DFT results

formula & symmetry & functional & result \\
\hline
Y$_{4}$Ru$_{2}$CuZn & R$\bar{3}$m & r2SCAN & occupation n_4d per Y atom 2.2; occupied Y 4d band centre relative to E$_{F}$ -1.99 eV; occupation n_4d per Ru atom 7.6; occupied Ru 4d band centre relative to E$_{F}$ -1.72 eV; occupation n_3d per Cu atom 9.7; occupied Cu 3d band centre relative to E$_{F}$ -3.23 eV \\
NaGa2PaI8 & P2/m & r²SCAN+rVV10 & occupation n_4s per Ga atom 1.9; DOS-weighted average of E − E$_{VBM}$ over occupied Ga 4s states -3.67 eV; occupation n_4p per Ga atom 1.2; occupation n_6d per Pa atom 2.8; occupation n_5f per Pa atom 1.7; DOS-weighted average of E − E$_{VBM}$ over occupied Pa 5f states -1.93 eV \\
NiAu$_{2}$Zn$_{4}$ & I4/mmm & r2SCAN & occupation n_3d per Ni atom 9.1; occupied Ni 3d band centre relative to E$_{F}$ -1.70 eV; occupation n_5d per Au atom 9.8; occupied Au 5d band centre relative to E$_{F}$ -5.06 eV; occupation n_3d per Zn atom 10; occupied Zn 3d band centre relative to E$_{F}$ -7.45 eV \\
C$_{9}$H$_{12}$O$_{3}$S & P2$_{1}$ & r²SCAN+rVV10 & occupation n_2p per C atom 2.8; DOS-weighted average of E − E$_{VBM}$ over occupied C 2p states -4.89 eV; occupation n_1s per H atom 0.7; DOS-weighted average of E − E$_{VBM}$ over occupied H 1s states -5.32 eV; occupation n_2p per O atom 4.6; DOS-weighted average of E − E$_{VBM}$ over occupied O 2p states -4.07 eV \\
Ba2MnF6 & I4/mmm & r²SCAN+U & occupation n_5p per Ba atom 5.9; DOS-weighted average of E − E$_{VBM}$ over occupied Ba 5p states -11.69 eV; occupation n_3d per Mn atom 5.2; DOS-weighted average of E − E$_{VBM}$ over occupied Mn 3d states -1.96 eV; occupation n_2p per F atom 5.8; DOS-weighted average of E − E$_{VBM}$ over occupied F 2p states -4.26 eV \\
Sc2ZrZn2 & Cmcm & r2SCAN & occupation n_3d per Sc atom 2.1; occupied Sc 3d band centre relative to E$_{F}$ -1.29 eV; occupation n_4d per Zr atom 3.4; occupied Zr 4d band centre relative to E$_{F}$ -1.40 eV; occupation n_3d per Zn atom 9.9; occupied Zn 3d band centre relative to E$_{F}$ -7.21 eV \\
Na$_{2}$MnSnS$_{4}$ & C2 & r²SCAN+rVV10 & occupation n_3d per Mn atom 5.3; DOS-weighted average of E − E$_{VBM}$ over occupied Mn 3d states -2.51 eV; occupation n_5s per Sn atom 1.2; DOS-weighted average of E − E$_{VBM}$ over occupied Sn 5s states -8.69 eV; occupation n_5p per Sn atom 2.0; occupation n_3p per S atom 4.9 \\
Sr3In7Ga2 & Cmmm & r2SCAN & occupation n_5s per In atom 1.2; occupied In 5s band centre relative to E$_{F}$ -5.29 eV; occupation n_5p per In atom 2.2; occupied In 5p band centre relative to E$_{F}$ -2.57 eV; occupation n_4s per Ga atom 1.2; occupied Ga 4s band centre relative to E$_{F}$ -6.57 eV \\
Sc$_{3}$IrPd$_{2}$Sn$_{3}$ & P$\bar{6}$2m & r2SCAN & occupation n_5s per Sn atom 1.4; occupied Sn 5s band centre relative to E$_{F}$ -8.02 eV; occupation n_5p per Sn atom 3.0; occupied Sn 5p band centre relative to E$_{F}$ -3.16 eV \\
Ti$_{2}$In & Cmcm & r2SCAN & occupation n_3d per Ti atom 2.9; occupied Ti 3d band centre relative to E$_{F}$ -1.10 eV; occupation n_5s per In atom 1.2; occupied In 5s band centre relative to E$_{F}$ -6.05 eV; occupation n_5p per In atom 2.6; occupied In 5p band centre relative to E$_{F}$ -2.48 eV \\
L21 ScCu$_{2}$In & - & r2SCAN & occupation n_5p per In atom 3.0; occupied In 5p band centre relative to E$_{F}$ -2.93 eV \\
Rb3Sc2PuS6 & C2/m & r²SCAN+rVV10 & occupation n_4p per Rb atom 6.0; DOS-weighted average of E − E$_{VBM}$ over occupied Rb 4p states -11.68 eV; occupation n_3d per Sc atom 1.5; occupation n_6d per Pu atom 2.1; occupation n_5f per Pu atom 5.3; DOS-weighted average of E − E$_{VBM}$ over occupied Pu 5f states -0.55 eV \\
C4H6N4O4 & P-1 & r²SCAN+rVV10 & occupation n_2p per C atom 1.8; DOS-weighted average of E − E$_{VBM}$ over occupied C 2p states -6.73 eV; occupation n_1s per H atom 0.4; DOS-weighted average of E − E$_{VBM}$ over occupied H 1s states -8.35 eV; occupation n_2p per O atom 4.5; DOS-weighted average of E − E$_{VBM}$ over occupied O 2p states -4.37 eV \\
NiIrSn$_{2}$ & Pnnm & r2SCAN & occupation n_5p per Sn atom 2.6; occupied Sn 5p band centre relative to E$_{F}$ -3.48 eV \\
Cs$_{2}$ZnBiH & P2$_{1}$/m & r²SCAN+rVV10 & occupation n_5p per Cs atom 6.0; DOS-weighted average of E − E$_{VBM}$ over occupied Cs 5p states -9.49 eV; occupation n_3d per Zn atom 10; DOS-weighted average of E − E$_{VBM}$ over occupied Zn 3d states -6.87 eV; occupation n_6s per Bi atom 1.8; DOS-weighted average of E − E$_{VBM}$ over occupied Bi 6s states -9.79 eV \\
BaMg$_{2}$Au$_{2}$Ga$_{2}$ & R$\bar{3}$m & r2SCAN & occupation n_4p per Ga atom 3.0; occupied Ga 4p band centre relative to E$_{F}$ -2.36 eV \\